First-principles data

compound; symmetry; case; method; remark; result
beryllium orthovanadate; P4̄, No. 81; temperature: 300; HSE06; -; "lattice thermal conductivity in its best direction at 300 K by the Boltzmann equation in HSE06 18.58 W/(m K); mean lattice thermal conductivity with one isotope of each element at 300 K by the Boltzmann equation in HSE06 18.61 W/(m K); share of the heat-carrying phonons' scattering that is by four-phonon collisions at 300 K by the Boltzmann equation in HSE06 6.3 %; free path beyond which half of the heat is carried at 300 K by the Boltzmann equation in HSE06 73.9 nm; lattice thermal conductivity along a at 300 K by the Boltzmann equation in HSE06 18.58 W/(m K); lattice thermal conductivity along b at 300 K by the Boltzmann equation in HSE06 18.58 W/(m K)"
calcium ferrite-type CaAl2O4; Pnma; -; HSE06; -; "lattice thermal conductivity in its best direction at 300 K by the Boltzmann equation in HSE06 21.48 W/(m K); rise in the lattice thermal conductivity in HSE06 at 300 K with one isotope of each element 1.08 %"
barium antimonate; P3̄1m, No. 162; temperature: 300; HSE06; -; "lattice thermal conductivity in its best direction at 300 K by the Boltzmann equation in HSE06 10.81 W/(m K); mean lattice thermal conductivity with one isotope of each element at 300 K by the Boltzmann equation in HSE06 8.53 W/(m K); share of the heat-carrying phonons' scattering that is by four-phonon collisions at 300 K by the Boltzmann equation in HSE06 8.0 %; free path beyond which half of the heat is carried at 300 K by the Boltzmann equation in HSE06 24.5 nm; lattice thermal conductivity along a at 300 K by the Boltzmann equation in HSE06 10.81 W/(m K); lattice thermal conductivity along b at 300 K by the Boltzmann equation in HSE06 10.81 W/(m K)"
Sc₂TiO₅; Cmcm, No. 63; temperature: 300; HSE06; -; "lattice thermal conductivity in its best direction at 300 K by the Boltzmann equation in HSE06 9.64 W/(m K); mean lattice thermal conductivity with one isotope of each element at 300 K by the Boltzmann equation in HSE06 9.25 W/(m K); share of the heat-carrying phonons' scattering that is by four-phonon collisions at 300 K by the Boltzmann equation in HSE06 8.0 %; free path beyond which half of the heat is carried at 300 K by the Boltzmann equation in HSE06 36.5 nm; lattice thermal conductivity along a at 300 K by the Boltzmann equation in HSE06 9.57 W/(m K); lattice thermal conductivity along b at 300 K by the Boltzmann equation in HSE06 8.51 W/(m K)"
CrOF; Pmmn, No. 59; temperature: 300; HSE06+D3; without scattering by spins; "lattice thermal conductivity in its best direction at 300 K by the Boltzmann equation in HSE06 110.94 W/(m K); mean lattice thermal conductivity with one isotope of each element at 300 K by the Boltzmann equation in HSE06 58.59 W/(m K); lattice thermal conductivity along a at 300 K by the Boltzmann equation in HSE06 110.94 W/(m K); lattice thermal conductivity along b at 300 K by the Boltzmann equation in HSE06 56.87 W/(m K); lattice thermal conductivity along c at 300 K by the Boltzmann equation in HSE06 6.16 W/(m K)"
Rb₂Te₃; Pnma, No. 62; temperature: 300; HSE06; -; "lattice thermal conductivity in its best direction at 300 K by the Boltzmann equation in HSE06 0.35 W/(m K); mean lattice thermal conductivity with one isotope of each element at 300 K by the Boltzmann equation in HSE06 0.31 W/(m K); share of the heat-carrying phonons' scattering that is by four-phonon collisions at 300 K by the Boltzmann equation in HSE06 16.3 %; free path beyond which half of the heat is carried at 300 K by the Boltzmann equation in HSE06 5.5 nm; lattice thermal conductivity along a at 300 K by the Boltzmann equation in HSE06 0.35 W/(m K); lattice thermal conductivity along b at 300 K by the Boltzmann equation in HSE06 0.34 W/(m K)"
LiGeAsO₅; C2/m, No. 12; temperature: 300; HSE06; -; "lattice thermal conductivity in its best direction at 300 K by the Boltzmann equation in HSE06 4.90 W/(m K); mean lattice thermal conductivity with one isotope of each element at 300 K by the Boltzmann equation in HSE06 3.28 W/(m K); share of the heat-carrying phonons' scattering that is by four-phonon collisions at 300 K by the Boltzmann equation in HSE06 28.9 %; free path beyond which half of the heat is carried at 300 K by the Boltzmann equation in HSE06 9.3 nm; lattice thermal conductivity along a at 300 K by the Boltzmann equation in HSE06 4.90 W/(m K); lattice thermal conductivity along b at 300 K by the Boltzmann equation in HSE06 4.09 W/(m K)"
NiPtS2; Pmna; temperature: 300; HSE06; -; "lattice thermal conductivity in its best direction at 300 K by the Boltzmann equation in HSE06 58.64 W/(m K); mean lattice thermal conductivity with one isotope of each element at 300 K by the Boltzmann equation in HSE06 53.37 W/(m K); share of the heat-carrying phonons' scattering that is by four-phonon collisions at 300 K by the Boltzmann equation in HSE06 6.6 %; free path beyond which half of the heat is carried at 300 K by the Boltzmann equation in HSE06 217.5 nm; lattice thermal conductivity along a at 300 K by the Boltzmann equation in HSE06 44.99 W/(m K); lattice thermal conductivity along b at 300 K by the Boltzmann equation in HSE06 49.97 W/(m K)"
Zn₂SnGeN₄; Pmn2₁, No. 31; -; HSE06; -; lattice thermal conductivity in its best direction at 300 K by the Boltzmann equation in HSE06 49.13 W/(m K)
AgIn₃Sb₂Te₂; P4̄m2, No. 115; temperature: 300; HSE06; k-mesh untested; "lattice thermal conductivity in its best direction at 300 K by the Boltzmann equation in HSE06 4.05 W/(m K); mean lattice thermal conductivity with one isotope of each element at 300 K by the Boltzmann equation in HSE06 3.48 W/(m K); lattice thermal conductivity along a at 300 K by the Boltzmann equation in HSE06 4.05 W/(m K); lattice thermal conductivity along b at 300 K by the Boltzmann equation in HSE06 4.05 W/(m K); lattice thermal conductivity along c at 300 K by the Boltzmann equation in HSE06 2.31 W/(m K)"
LaPrS3; Pnma; temperature: 300; HSE06; -; "lattice thermal conductivity in its best direction at 300 K by the Boltzmann equation in HSE06 3.67 W/(m K); mean lattice thermal conductivity with one isotope of each element at 300 K by the Boltzmann equation in HSE06 2.59 W/(m K); share of the heat-carrying phonons' scattering that is by four-phonon collisions at 300 K by the Boltzmann equation in HSE06 4.6 %; free path beyond which half of the heat is carried at 300 K by the Boltzmann equation in HSE06 22.6 nm; lattice thermal conductivity along a at 300 K by the Boltzmann equation in HSE06 2.33 W/(m K); lattice thermal conductivity along b at 300 K by the Boltzmann equation in HSE06 3.67 W/(m K)"
Ca₃AlAs₃; Pnma, No. 62; temperature: 300; HSE06; -; "lattice thermal conductivity in its best direction at 300 K by the Boltzmann equation in HSE06 3.47 W/(m K); mean lattice thermal conductivity with one isotope of each element at 300 K by the Boltzmann equation in HSE06 2.22 W/(m K); share of the heat-carrying phonons' scattering that is by four-phonon collisions at 300 K by the Boltzmann equation in HSE06 6.5 %; free path beyond which half of the heat is carried at 300 K by the Boltzmann equation in HSE06 14.8 nm; lattice thermal conductivity along a at 300 K by the Boltzmann equation in HSE06 1.69 W/(m K); lattice thermal conductivity along b at 300 K by the Boltzmann equation in HSE06 3.47 W/(m K)"